First-principles data

rev-vdW-DF2 run on BiNbCl (space group P3m1) finished: volume of the unit cell = 72.31 Å³, number of formula units Z = 1
PBEsol run on Al3SbTe2 (space group C2/m) finished: cell volume V (Z = 2) = 284.9 Å³
r2SCAN+rVV10+SOC run on Hg2Cd3SSe4 (space group R3m) finished: cell volume (hexagonal axes) = 834.1 Å³, number of formula units Z = 3
r2SCAN run on CuRu2La3I (space group R3m) finished: volume of the unit cell (hexagonal axes, 21 atoms) = 564.3 Å³, volume per atom = 26.87 Å³
PET-OMat-S (machine-learned potential) run on ZrO2 (space group C2/m) finished: conventional cell volume (Z = 8) = 362.5 Å³
r2SCAN run on IrYbGe (space group Pnma) finished: unit cell volume (12 atoms) = 220.2 Å³
r2SCAN run on Rb2K2O3 (space group Cmmm) finished: unit cell volume = 367.9 Å³, number of atoms in the cell = 14
r2SCAN run on HgZn4S3Se2 (space group Imm2) finished: volume of the unit cell (20 atoms) = 440.1 Å³
LDA run on AlY3Mg2 (space group P-3m1) finished: unit cell volume (Z = 1) = 144.3 Å³, volume per atom = 24.05 Å³
r2SCAN run on TiNbAl4 (space group F-43m) finished: unit cell volume (Z = 4) = 378.5 Å³, volume per atom = 15.77 Å³
PBEsol run on Zr2TiRh (space group P4/mmm) finished: unit cell volume = 72.90 Å³, number of atoms in the cell = 4
r2SCAN run on Pd2CdZn (space group P4/mmm) finished: unit cell volume (4 atoms) = 62.00 Å³
MACE-MPA-0 (machine-learned potential) run on PbGe2SiS5 (space group Cm) finished: volume of the conventional unit cell (Z = 2) = 411.5 Å³
r2SCAN run on MgSrC4 (space group C2/m) finished: unit cell volume (Z = 4) = 371.8 Å³
r2SCAN run on RuMoSr2Ba2O8 (space group Amm2) finished: unit cell volume (Z = 2) = 409.3 Å³, volume per atom = 14.62 Å³
r2SCAN run on ScNaK2O3 (space group Cmme) finished: cell volume V (Z = 4) = 498.4 Å³